Computed values

BaHAt (Pnma) was studied in r2SCAN+rVV10, where its net magnetic moment equals 0.00 μB/formula unit.

Pt₃Y₃Pr₂ (P4̄2₁c, tetragonal) was studied in r2SCAN meta-GGA (remark: 4f moments left out), where its net magnetic moment equals 0.00 μB/formula unit.

HfSn2O4 (P42/mbc) was studied in r2SCAN+rVV10, where its net magnetic moment equals 0.00 μB/formula unit.

Within r2SCAN+rVV10, InCu₂BiTe₄ (Pm, monoclinic) is found to have a net magnetic moment of 0.00 μB/formula unit.

alpha-manganese(II) sulfide (Fm3̄m, cubic) was studied in HSE06 hybrid DFT (remark: not the ground state), where its net magnetic moment equals 4.99 μB/formula unit.

Within r2SCAN meta-GGA, CoMn₂Ge (P4/mmm, tetragonal) is found to have a net magnetic moment of 8.93 μB/formula unit.

RbFrS (P6̄2m, hexagonal) was studied in rev-vdW-DF2, where its net magnetic moment equals 0.00 μB/formula unit.

Nb₂TiScC₃N (R3m, rhombohedral) was studied in r2SCAN meta-GGA, where its net magnetic moment equals 0.00 μB/formula unit.

FeTiSb (P6₃mc, hexagonal) was studied in DFT (PBEsol) (remark: other calculations of this phase find no net moment), where its net magnetic moment equals 0.89 μB/formula unit.

Within HSEsol, ZrNbTi2V2Ru2 (P-4m2) is found to have a net magnetic moment of 0.00 μB/formula unit.

Within r2SCAN meta-GGA, Ba₅GeN₂ (P2₁/m, monoclinic) (remark: the magnetic order is undecided) is found to have a net magnetic moment of 0.15 μB/formula unit.

GaFeCo₂ (P4/mmm, tetragonal) was studied in DFT (PBEsol) (remark: other calculations of this phase find no net moment), where its net magnetic moment equals 4.89 μB/formula unit.